{"compound": "RbCu3S2", "space_group": "C2/m, no. 12", "method": "HSE06 + SOC", "intrinsic σ/τ at 900 K [×10¹⁸ per Ω m s]": 0.00057}
{"compound": "Ag2PbRhF8", "space_group": "P2/m, no. 10", "method": "hybrid DFT (HSE06)", "calculated single-spin-channel band gap [eV]": 3.52}
{"compound": "SmB6O8[B(OH)3](OH)5", "space_group": "P-1", "method": "r2SCAN+rVV10", "Bader volume averaged over Sm sites [Å^3]": 14.7, "Bader volume averaged over H sites [Å^3]": 1.7, "Bader volume averaged over B sites [Å^3]": 1.3, "Bader volume averaged over O sites [Å^3]": 15.2}
{"compound": "LiGaTe2", "space_group": "I4/mcm, no. 140", "method": "BEEF-vdW", "formation energy per atom [eV per atom]": -0.5}
{"compound": "Hf2RuZn", "space_group": "P4/mmm, no. 123", "method": "hybrid DFT (HSE06)", "calculated band gap [eV]": 0.0}
{"compound": "BaSrSn3", "space_group": "Cmcm", "method": "DFT (r2SCAN)", "bulk elastic modulus [GPa]": 34}
{"compound": "Pt5PbSi", "space_group": "P4/mmm, no. 123", "system": "n-type carriers", "method": "r2SCAN + SOC", "remark": "The undoped crystal's own electrons and holes change the coefficient by 10 μV/K or more up to 10²¹ per cm³ at 300 K, up to 10²¹ at 600 K and up to 10²¹ at 900 K, and the second set's often at heavier doping and lower temperature too. Those values hang on the overlap, and on giving electrons and holes the same relaxation time. HSE06 gives these bands no gap", "maximum PF/τ at 300 K [×10¹⁰ W/(m K² s)]": 0.27, "maximum PF/τ at 600 K [×10¹⁰ W/(m K² s)]": 1.7, "maximum PF/τ at 900 K [×10¹⁰ W/(m K² s)]": 5.3}
{"compound": "Ba2Ir", "space_group": "P6_3mc, no. 186", "method": "DFT (r2SCAN)", "resistivity ρ at 300 K [μΩ·cm]": 95}
{"compound": "Y2IrPdC", "space_group": "P4/mmm, no. 123", "method": "DFT (r2SCAN)", "electron occupation of the 2p subshell per carbon atom": 3.3, "occupied C 2p band centre relative to EF [eV]": -4.10}
{"compound": "C8H20Cu3N2O14P4", "space_group": "P-1", "method": "r2SCAN+rVV10", "average on-site force constant of N [N/m]": 894, "average on-site force constant of H [N/m]": 232, "average on-site force constant of Cu [N/m]": 229, "average on-site force constant of C [N/m]": 779, "average on-site force constant of P [N/m]": 933, "average on-site force constant of O [N/m]": 356}
{"compound": "Y2Rh3ZnSi4", "space_group": "P-4m2, no. 115", "method": "DFT (r2SCAN)", "imaginary part of the dielectric constant due to interband transitions at 3 eV": 9.5, "imaginary part of the dielectric constant due to interband transitions at 5 eV": 7.5}
{"compound": "Sr2ZnSnO5", "space_group": "Cmc21", "method": "DFT (r2SCAN)", "second-order elastic constant C44 [GPa]": 61.7, "second-order elastic constant C55 [GPa]": 43.4, "second-order elastic constant C66 [GPa]": 59.9}